Computed values

r2SCAN run on calcium lanthanum gallium silicide (CaLa3GaSi3) (Pmm2, No. 25) finished: states at the Fermi level per eV per atom of its element (Ca 3d) = 0.36, states at the Fermi level per eV per atom of its element (La 5d) = 0.65, states at the Fermi level per eV per atom of its element (La 4f) = 0.085, states at the Fermi level per eV per atom of its element (Ga 4s) = 0.013, states at the Fermi level per eV per atom of its element (Ga 4p) = 0.32, states at the Fermi level per eV per atom of its element (Si 3p) = 0.18
r2SCAN run on hafnium palladium antimonide (Hf2PdSb3) (P-4m2, No. 115) finished: states at the Fermi level per eV per atom of its element (Hf 5d) = 0.61, states at the Fermi level per eV per atom of its element (Pd 4d) = 0.29, states at the Fermi level per eV per atom of its element (Sb 5s) = 0.014, states at the Fermi level per eV per atom of its element (Sb 5p) = 0.32
r2SCAN+U run on silver chromium fluoride (Ag7CrF12) (R-3, No. 148) finished: states at the Fermi level per eV per atom of its element (Ag 4d) = 0.47, states at the Fermi level per eV per atom of its element (Cr 3d) = 0.31, states at the Fermi level per eV per atom of its element (F 2p) = 0.15
r2SCAN run on Sc2CAs (P63/mmc) finished: states at the Fermi level per eV per atom of its element (Sc 3d) = 0.17, states at the Fermi level per eV per atom of its element (C 2p) = 0.040, states at the Fermi level per eV per atom of its element (As 4s) = 0.007, states at the Fermi level per eV per atom of its element (As 4p) = 0.56
r2SCAN run on Sr2ZnGa4Ge3 (P-4m2) finished: states at the Fermi level per eV per atom of its element (Sr 4d) = 0.18, states at the Fermi level per eV per atom of its element (Zn 3d) = 0.008, states at the Fermi level per eV per atom of its element (Ga 4s) = 0.075, states at the Fermi level per eV per atom of its element (Ga 4p) = 0.21, states at the Fermi level per eV per atom of its element (Ge 4s) = 0.051, states at the Fermi level per eV per atom of its element (Ge 4p) = 0.14
r2SCAN run on scandium iridium boride (Sc3Ir7B2) (Cmmm, No. 65) finished: states at the Fermi level per eV per atom of its element (Sc 3d) = 0.26, states at the Fermi level per eV per atom of its element (Ir 5d) = 0.56, states at the Fermi level per eV per atom of its element (B 2p) = 0.097
r2SCAN run on cobalt silicide (Co4Si) (I4/m, No. 87) finished: states at the Fermi level per eV per atom of its element (Co 3d) = 0.70, states at the Fermi level per eV per atom of its element (Si 3p) = 0.25
r2SCAN run on manganese gold gallium carbide (Mn4AuGaC2) (P-6m2, No. 187) finished: states at the Fermi level per eV per atom of its element (Mn 3d) = 0.22, states at the Fermi level per eV per atom of its element (Au 5d) = 0.023, states at the Fermi level per eV per atom of its element (Ga 4s) = 0.005, states at the Fermi level per eV per atom of its element (Ga 4p) = 0.041, states at the Fermi level per eV per atom of its element (C 2p) = 0.049
r2SCAN run on Li2AgSn (Fm-3m) finished: states at the Fermi level per eV per atom of its element (Ag 4d) = 0.065, states at the Fermi level per eV per atom of its element (Sn 5s) = 0.038, states at the Fermi level per eV per atom of its element (Sn 5p) = 0.78
r2SCAN run on barium silver indium germanide (BaAg2InGe) (Imm2, No. 44) finished: states at the Fermi level per eV per atom of its element (Ba 5d) = 0.67, states at the Fermi level per eV per atom of its element (Ag 4d) = 0.040, states at the Fermi level per eV per atom of its element (In 5s) = 0.074, states at the Fermi level per eV per atom of its element (In 5p) = 0.27, states at the Fermi level per eV per atom of its element (Ge 4s) = 0.040, states at the Fermi level per eV per atom of its element (Ge 4p) = 0.47
r2SCAN run on Y2NiPt3Ga4 intermetallic (P-4m2, No. 115) finished: states at the Fermi level per eV per atom of its element (Y 4d) = 0.77, states at the Fermi level per eV per atom of its element (Ni 3d) = 0.45, states at the Fermi level per eV per atom of its element (Pt 5d) = 0.27, states at the Fermi level per eV per atom of its element (Ga 4s) = 0.038, states at the Fermi level per eV per atom of its element (Ga 4p) = 0.50
r2SCAN run on scandium palladium telluride (Sc2Pd8Te) (P4/mmm, No. 123) finished: states at the Fermi level per eV per atom of its element (Sc 3d) = 0.17, states at the Fermi level per eV per atom of its element (Pd 4d) = 0.16, states at the Fermi level per eV per atom of its element (Te 5s) = 0.025, states at the Fermi level per eV per atom of its element (Te 5p) = 0.58